Simulation summary

When Lu3AlN (lutetium aluminum nitride) (Pm-3m) is calculated with r2SCAN, the wavenumber of the lowest-lying optical phonon at the Brillouin zone centre (negative if imaginary) is 91.33 cm⁻¹, the isotropically averaged linear thermal expansion coefficient (TEC) at 300 K is 8.063 ×10⁻⁶ K⁻¹, the mode-averaged Grüneisen parameter at T = 300 K is 1.356, the molar heat capacity at constant pressure and 300 K is 114.90 J/(mol K) and the S(298.15 K) is 164.70 J/(mol K).
When NiRhIrO6 (nickel rhodium iridium oxide) (P-31c) is calculated with r2SCAN+U, the distance to the convex hull is 114 meV atom⁻¹, the total DOS at the Fermi energy is 0.41 per eV per atom, the unenhanced Sommerfeld coefficient γ is 8.73 mJ/(mol K²), the mass density is 7.88 g/cm^3 and the formation energy with SOC is -0.918 eV per atom.
When intermetallic PtRuAl2 (Fm-3m) is calculated with r2SCAN, the wavenumber of the lowest-lying optical phonon at the Brillouin zone centre (negative if imaginary) is 183.1 cm⁻¹, the isotropically averaged linear thermal expansion coefficient (TEC) at 300 K is 8.381 ×10⁻⁶ K⁻¹, the mode-averaged Grüneisen parameter at T = 300 K is 2.041, the molar heat capacity at constant pressure and 300 K is 91.08 J/(mol K) and the S(298.15 K) is 105.80 J/(mol K).
When GeSe2 (Fdd2) is calculated with r2SCAN+rVV10, the volume V at T = 300 K is 29.49 Å³/atom, the mass density at 300 K is 4.33 g/cm^3, the bulk modulus K0 in the static approximation is 20 GPa, the bulk modulus at 0 K is 20 GPa, the bulk modulus at 300 K is 18 GPa and the isobaric heat capacity at 300 K is 70.5 J/(mol K). When GeSe2 (layered, α-GeS2 type, P21/c) is measured, the density is 4.39 g/cm³. When GeSe2 (phase not stated) is measured, the heat capacity is 71.2 J/(mol K) (298.15 K).
We ran r2SCAN, harmonic on SnZnCuAgTe4 (I-4) (element: Cu) and found that its r2SCAN ratio of the top to the bottom of the first phonon gap (1 if gapless) is 1.09, its zero-point energy EZP from r2SCAN phonons is 20.8 meV atom⁻¹, its harmonic vibrational entropy at 298 K from r2SCAN is 354.4 J/(mol K), its centroid of the Cu-projected phonon DOS calculated with r2SCAN is 115 cm⁻¹, its ⟨F⟩_Cu (r²SCAN) is 57 N/m and its RMS displacement of Cu along one axis at 0 K (r2SCAN) is 0.0542 angstrom.
We ran r2SCAN on PdPt3 (I4/mmm) and found that its distance to the convex hull is 0.0 meV atom⁻¹, its E_coh per atom is 5.31 eV per atom, its total DOS at the Fermi energy is 1.41 per eV per atom, its unenhanced Sommerfeld coefficient γ is 13.32 mJ/(mol K²), its mass density is 18.9 g/cm^3 and its formation energy with SOC is -0.030 eV per atom.
When intermetallic Ca4RhGa3 (Pmm2) is calculated with r2SCAN, the distance to the convex hull is 34 meV atom⁻¹, the E_coh per atom is 3.32 eV per atom, the total DOS at the Fermi energy is 0.55 per eV per atom, the unenhanced Sommerfeld coefficient γ is 10.48 mJ/(mol K²) and the mass density is 3.89 g/cm^3.
When intermetallic Rh4Ni (C2/m) is calculated with PBEsol+DMFT, the Sommerfeld constant is 24.795 mJ/(mol K²).
We ran PBEsol+DMFT on Ta3Fe (Pm-3n) and found that its Sommerfeld constant is 8.636 mJ/(mol K²).
When intermetallic Nb6PtSn (Pm-3) is calculated with r2SCAN, the distance to the convex hull is 41 meV atom⁻¹, the E_coh per atom is 6.24 eV per atom, the total DOS at the Fermi energy is 1.33 per eV per atom, the unenhanced Sommerfeld coefficient γ is 25.04 mJ/(mol K²), the mass density is 10.08 g/cm^3 and the formation energy with SOC is -0.307 eV per atom.
We ran r2SCAN+rVV10 on ordered MgTe0.8S0.2 (I-4m2) and found that its molar heat capacity at constant volume at 50 K is 16.6 J/(mol K), its molar heat capacity at constant volume at 100 K is 30.0 J/(mol K), its molar heat capacity at constant volume at 200 K is 42.6 J/(mol K), its molar heat capacity at constant volume at 298 K is 46.2 J/(mol K), its molar heat capacity at constant volume at 600 K is 49.0 J/(mol K) and its molar heat capacity at constant volume at 1000 K is 49.6 J/(mol K).
When intermetallic TiNb (Pmmn) is calculated with PBEsol+DMFT, the Sommerfeld constant is 9.900 mJ/(mol K²). When Ti0.5Nb0.5 (alloy, Im-3m) is measured, the Sommerfeld coefficient is 10.76 mJ/(mol K²) (normal state, low-temperature specific heat).